Simulation summary

crystal & space group & functional & remark & K/μ & compressional wave velocity [km/s] & transverse acoustic velocity [km/s] & Debye velocity [km/s] & TD [K] & amorphous limit of the lattice thermal conductivity [W m⁻¹ K⁻¹] \\
\hline
hexagonal AlCr₂B₆ & P6/mmm, no. 191 & r2SCAN & metallic, and in good metals electrons carry most of the heat & 1.27 & 10.3 & 6.37 & 7.02 & 1050 & 3.2 \\